Calculated properties

| Formula | Space group | System | Method | Remark | Result |
|---|---|---|---|---|---|
| Hf7ZrO16 | No. 2 | interstitial O | HSE06 | - | (2+/+) CTL above the VBM 0.33 eV; (2+/+) CTL below the CBM 5.25 eV; (+/0) CTL above the VBM 0.88 eV; (+/0) CTL below the CBM 4.71 eV; (0/2-) CTL above the VBM 2.41 eV; (0/2-) CTL below the CBM 3.18 eV |
| Ag2SnTe2Se | No. 9 | - | r2SCAN | - | ρ_calc 5.89 g/cc; E_compound − E_competing phases 20 meV/atom; E_coh per atom 2.86 eV/atom |
| tetragonal CdZnTe2 (100) [zincblende (110)]/rhombohedral ZnSnO3 (11-20) heterojunction | - | - | r2SCAN+rVV10 with HSE06 band edges | - | barrier height for holes going from CdZnTe2 to ZnSnO3 2.57 eV; barrier height for electrons going from ZnSnO3 to CdZnTe2 0.95 eV |
| SiSn | No. 8 | at 3 GPa | PET-OMAD-S (machine-learned potential) | - | mean atomic volume 25 A^3/atom |
| CaCu2SiSe2Te2 | No. 5 | - | PBEsol | doubtful: it relaxed to a cell whose proportions differ from the given one's by over 8% | total (electronic + ionic) dielectric constant 17 |
| Ru2As3P | No. 6 | p-type carriers | r2SCAN with spin–orbit coupling | The undoped crystal's own electrons and holes change the coefficient by 10 μV/K or more up to 10¹⁸ per cm³ at 600 K and up to 10²⁰ at 900 K, and the second set's often at heavier doping and lower temperature too. Those values hang on the gap, and on giving electrons and holes the same relaxation time. r2SCAN usually makes a gap too narrow. HSE06 gives these bands a gap of 0.84 eV | maximum PF/τ at 300 K 18 ×10¹⁰ W/(m K² s); maximum PF/τ at 600 K 60 ×10¹⁰ W/(m K² s); maximum PF/τ at 900 K 95 ×10¹⁰ W/(m K² s) |
| HfPd2In | No. 123 | - | OFR2 | - | near-Fermi-level density of states (DOS, window half-width ≈ 0.2 eV) 0.494 states/eV per atom; average v_F 4.316 10⁵ m/s |
| C19H17ClO | P21 | - | r2SCAN+rVV10 | - | main component V_zz of the EFG tensor at O 17.2 ×10²¹ V/m²; (V_xx − V_yy)/V_zz at the O site 0.71; O quadrupolar coupling constant C_Q (absolute value) 10.7 MHz; highest nuclear quadrupole resonance frequency of oxygen 2.96 MHz; main component V_zz of the EFG tensor at Cl 34.6 ×10²¹ V/m²; (V_xx − V_yy)/V_zz at the Cl site 0.15 |
| orthorhombic YF3 | - | - | r2SCAN | - | K_0 123 GPa |
| CaNi2O3(O2) | No. 59 | - | r2SCAN+U | - | pressure coefficient of the band gap dE_g/dP 40.5 meV/GPa; computed V(dE_g/dV) -3.82 eV; computed V(∂E_g^dir/∂V) -3.82 eV; d(log moment)/d(log volume) 0.85; bulk modulus B 94.4 GPa |
| Rb2MoO3(SeO3) | No. 62 | - | r2SCAN | - | rms vibrational amplitude of rubidium along a single axis at T = 0 K 0.053 Å; rms vibrational amplitude of molybdenum along a single axis at T = 0 K 0.037 Å; rms vibrational amplitude of selenium along a single axis at T = 0 K 0.047 Å; rms vibrational amplitude of oxygen along a single axis at T = 0 K 0.068 Å |
| LiV2Mo4N8 | No. 55 | double counting: following, bands: r2scan, kelvin: 600 | r2SCAN+DMFT at 600 K | - | DMFT magnetic-ion character of the band-edge states (lesser of the two edge values, 0 if there is no gap or a broad band defines it) 0.00 % |
| Sr2Ir3AuGe4 | No. 115 | - | r2SCAN | - | 4p-projected electron count per Ge site in the occupied bands 3.0; occupied Ge 4p band center relative to the Fermi level -3.73 eV |
| amorphous germanium-silicon-selenium-sulfur (14 at.% Ge, 19 at.% Si, 31 at.% Se and 36 at.% S) | - | - | r2SCAN with HSE06's shift | a learned potential made the glass | n at 1550 nm 2.059 |
| ulexite (NaCaB5O6(OH)6·5H2O) | - | - | r2SCAN+D4 | - | heat of formation -1.7 eV/atom |
| Mg4Rh3Cu (100) surface | No. 139 | 4.4-Å-thick slab | r2SCAN+rVV10 | - | work function Φ 3.9 eV |
| a-Hf23.6La9.5Zr5O42.7N19.2 | - | - | r2SCAN with HSE06's shift | a learned potential made the glass | computed optical band gap E_g from the Tauc plot 3.53 eV; n at 633 nm 2.316 |
| Bi2RuAlO6 | No. 166 | - | rSCAN | doubtful: it includes the strain energy of another functional's geometry | heat of formation -1.6 eV/atom |
| Ag2CdSiTe3S | No. 8 | calculated at 300 K | r2SCAN+rVV10 | - | median phonon MFP for thermal transport 23 nm; v_median of heat-carrying phonons 1.4 km/s; median relaxation time of heat-carrying phonons 14 ps |
| WO3 | Pm-3m | - | r2SCAN with spin–orbit coupling | - | spin-orbit splitting energy Δ_0 of the valence band 0.020 eV; valence-band spin splitting Δ_v 0.00 meV; VB spin-splitting coefficient α 0.00 eV Å; split-off gap in the conduction band 0.57 eV; spin splitting Δ_CB 0.00 meV |
| Gd2S3-type Y2O3 | - | calculated at 300 K | r2SCAN | - | median phonon group velocity (heat-carrying modes, κ_max direction) 2.7 km/s; median heat-carrier lifetime in the most thermally conductive direction 1.5 ps |
| Zr6Co2Ir | No. 71 | - | r2SCAN | - | ε_2 at 3 eV excluding the intraband (Drude) term 17; ε_2 at 5 eV excluding the intraband (Drude) term 11 |
| CaCu2GaSi | No. 44 | - | r2SCAN | - | Cu–Si nearest-neighbor distance 2.32 Å; Cu–Ga nearest-neighbor distance 2.45 Å; Ca–Cu nearest-neighbor distance 3.07 Å |
| Nb2Pd8In | C2/m | - | r2SCAN | - | average Bader volume of Nb 12.9 Å3; average Bader volume of Pd 16.6 Å3; average Bader volume of In 15.4 Å3 |